When WB<sub>4</sub> [R-3m] is calculated with r²SCAN+rVV10, the density ρ is 9.15 g/cm3, the energy above the convex hull of competing phases is 54 meV per atom, the crystal binding energy relative to isolated atoms is 6.91 eV/atom and the DOS at E<sub>F</sub> is 0.12 per eV per atom. Experimentally, WB4 (P63/mmc) has a density of 10.158 g/cm³. We ran a learned potential on non-crystalline As<sub>0.32</sub>Te<sub>0.258</sub>Se<sub>0.422</sub> and found that its density ρ is 4.712 g/cm3, its atom density is 31.44 atoms/nm³ and its average coordination number is 2.356. When NbNpO<sub>5</sub> [C2/m] is calculated with r2SCAN, the density ρ is 6.10 g/cm3 and the crystal binding energy relative to isolated atoms is 6.63 eV/atom. We ran r²SCAN+rVV10 on non-crystalline Si<sub>0.53</sub>B<sub>0.38</sub>Zn<sub>0.09</sub>O<sub>1.72</sub> (remark: a learned potential made the glass) and found that its density ρ is 2.358 g/cm3, its elastic modulus is 48.507 GPa, its average cation coordination is 3.661, its mean bond length is 1.578 Å and its energy of formation is -2.707 eV/atom. When CeHg2 [P6/mmm] is calculated with r2SCAN, the density ρ is 12 g/cm3. When PbTa<sub>3</sub> [P4/mmm] is calculated with r2SCAN, the density ρ is 16.19 g/cm3, the average nearest-neighbour interatomic distance is 2.904 Å, the length of lattice vector a is 3.530 Å, the lattice constant c is 6.172 Å and the average nearest-neighbor distance at the 14-coordinate Pb site is 3.159 Å. When GaRu<sub>3</sub>Ge<sub>2</sub> [P6<sub>3</sub>/mmc] is calculated with r2SCAN, the density ρ is 8.622 g/cm3, the average nearest-neighbour interatomic distance is 2.562 Å, the length of lattice vector a is 5.342 Å and the lattice constant c is 8.076 Å. We ran r2SCAN on Pb2Os2O7 [Fd-3m] and found that its density ρ is 10.51 g/cm3 and its crystal binding energy relative to isolated atoms is 4.94 eV/atom. We ran r2SCAN on SnIrNi [P6<sub>3</sub>/mmc] and found that its density ρ is 13.94 g/cm3, its energy above the convex hull of competing phases is 99 meV per atom, its crystal binding energy relative to isolated atoms is 5.10 eV/atom and its DOS at E<sub>F</sub> is 0.69 per eV per atom. When Ni<sub>3</sub>Ti [P2<sub>1</sub>/m] is calculated with r2SCAN, the density ρ is 8.094 g/cm3, the average nearest-neighbour interatomic distance is 2.487 Å, the length of lattice vector a is 4.436 Å, the lattice parameter b is 5.049 Å, the lattice constant c is 8.349 Å and the angle between the a and c axes of the conventional cell is 100.6 deg. We ran PBEsol on B2 VRu [Pm-3m] and found that its density ρ is 9.63 g/cm3, its energy above the convex hull of competing phases is 47 meV per atom and its DOS at E<sub>F</sub> is 1.51 per eV per atom. We ran PBEsol on Ta2HfNbC2 [P-1] and found that its density ρ is 12.87 g/cm3, its average nearest-neighbour interatomic distance is 2.170 Å, its length of lattice vector a is 5.921 Å, its lattice parameter b is 5.936 Å, its lattice constant c is 6.219 Å and its mean interatomic distance between niobium and its 3 nearest neighbouring atoms is 2.189 Å.